1. ZnLaAsO(10-11) (space group R-3m, no. 166), terminated by Zn over As and O, from the bulk band edges: r²SCAN surface electron affinity (EA) 2.7 eV
2. Hf4AuInC2 (space group P-6m2): r²SCAN average Bader volume of Hf 13.6 Å3, average Bader volume of Au 25.8 Å3, average Bader volume of In 27.4 Å3, average Bader volume of C 14.1 Å3
3. Zn3Na2O4(20-1) (space group C2/c, no. 15): r²SCAN surface energy per unit area 0.8 J m⁻²
4. tetragonal BaO2, shear strain of +3.6% between the [001] and [110] directions: WC computed E_gap 2.1 eV
5. SnSrS2F (space group P4/nmm, no. 129): r²SCAN Sn 5s PDOS per atom integrated over occupied states 1.5, DOS-weighted average of E − E_F over occupied Sn 5s states -6.65 eV, Sn 5p PDOS per atom integrated over occupied states 1.4, DOS-weighted average of E − E_F over occupied Sn 5p states -3.55 eV, S 3p PDOS per atom integrated over occupied states 4.8, DOS-weighted average of E − E_F over occupied S 3p states -2.52 eV
6. orthorhombic perovskite SrRuO3(010)/orthorhombic SiS2(010) contact: r²SCAN+rVV10 with HSE06 band edges (remark: this method failed a lab check: a barrier's change between two metals on one substrate) E_c − E_F at the interface 0.484 eV, E_F − E_v at the interface 3.39 eV
7. ZrInAl2 (space group I-4m2): HSE06 lowest ω_opt(Γ) (< 0 if imaginary) 131.7 cm-1
8. Ga3Co2La3 (space group C2/m, no. 12): r²SCAN plasma frequency ω_p 2.69 eV, Fermi-surface rms average of v_F 3.49 ×10⁵ m/s, product of resistivity and mean free path 24.8 ×10⁻¹⁶ Ω m², ħω_p,min 2.31 eV, maximum plasma frequency 2.98 eV, resistivity–mean free path product along the best axis 20.5 ×10⁻¹⁶ Ω m²
9. GaIn6LuN8 (space group P3m1, no. 156): r²SCAN CBM effective mass 0.08 m_0
10. LaFeSi2 (space group Cmcm), (001) surface, 10.0 Å film: PBEsol surface energy per unit area 1.7 J m⁻²
11. Cd5Se3Te2 (space group Imm2): PET-OMAD-S (machine-learned potential) volume per atom 30 A^3/atom
12. CaLaPt10Sb2 (space group R-3): r²SCAN small-sphere absorption in water over the 400–700 nm range 13 μm²/μm³, small-sphere absorption in water over the 700–1350 nm range 3.9 μm²/μm³
13. Ba2CaUS6 (space group P21/c): r²SCAN+rVV10 Ba 5p PDOS per atom integrated over occupied states 6.0, centre of gravity of the occupied Ba 5p states with respect to the top of the valence band -11.78 eV, U 6d PDOS per atom integrated over occupied states 3.0, U 5f PDOS per atom integrated over occupied states 2.8, centre of gravity of the occupied U 5f states with respect to the top of the valence band -1.09 eV, S 3p PDOS per atom integrated over occupied states 4.8
14. Ti2IrZn (space group Cmcm): r²SCAN relative change in magnetic moment per unit volumetric strain, (dM/M)/(dV/V) 14.1, bulk modulus under hydrostatic loading 171 GPa
15. C14H19N3 (space group P21, no. 4): r²SCAN+rVV10 ∂E_g/∂p -106 meV/GPa, computed bandgap volume deformation potential α_V 1.20 eV, computed rate of change of the minimum vertical gap with the natural logarithm of volume 1.08 eV, bulk modulus under hydrostatic loading 11.3 GPa
16. HgTa2O6 (space group P42/mnm), +1.5% biaxial strain in the (001) plane: HSE06 computed E_g^dir 3.975 eV, strain energy per atom 4.474 meV atom⁻¹, average in-plane stress (tensile positive) 3.995 GPa